First-principles data

Within DFT (r2SCAN), Cu₉In₄ [P4̄3m] is found to have a volume of the unit cell of 751.9 Å³, a number of atoms in the cell of 52 and a volume per atom of 14.46 Å³. YZn₅ [P6/mmm] was studied in DFT (LDA), where its unit cell volume equals 92.80 Å³ and its number of formula units Z equals 1. Within DFT (r2SCAN), Mg₂Ag₇Ga₃ [P3̄m1] is found to have a unit cell volume of 203.8 Å³ and a number of formula units Z of 1. cesium silver bismuth bromide double perovskite was studied in hybrid DFT (HSE06), where its conventional cell volume equals 1485 Å³ and its number of atoms in the cell equals 40. Within PET-MAD-S 1.6 (machine-learned potential), Cu3Au-type PdCu₃ is found to have a unit cell volume of 49.45 Å³ and a number of atoms in the cell of 4. Within PET-OMAD-S (machine-learned potential), In₈As₃PSb₄ [P3m1] is found to have a cell volume V of 495.4 Å³ and a number of formula units Z of 1. SrHgBe2F8 [C2/m] was studied in DFT (r2SCAN), where its volume of the conventional unit cell (24 atoms) equals 323.8 Å³. Within SevenNet-0 (machine-learned potential), CuInGa3 [P21/m] is found to have a unit cell volume (10 atoms) of 188.8 Å³. Within PET-OMat-S (machine-learned potential), In₃Al₂P₂Sb₃ [R3m] is found to have a unit cell volume (hexagonal axes) of 893.6 Å³, a number of formula units Z of 3 and a volume per atom of 29.79 Å³. Within DFT (r2SCAN), LaGaAl [I4₁md] is found to have a conventional cell volume (12 atoms) of 294.7 Å³ and a volume per atom of 24.56 Å³. Within DFT-PBE, Pa₂Au [R3̄m] is found to have a unit cell volume (hexagonal axes) of 212.8 Å³ and a number of atoms in the cell of 9. Ba₃Sn₃Bi₄ [P2₁/m] was studied in DFT (r2SCAN), where its conventional cell volume equals 764.4 Å³, its number of atoms in the cell equals 20 and its volume per atom equals 38.22 Å³.